Calculated properties

Calculations on NbW [Pm-3m] with HSEsol (remark: doubtful: it includes the strain energy of another functional's geometry) yield a relative energy E$_{rel}$ (reference: Cmmm structure) of 23.06 meV per atom.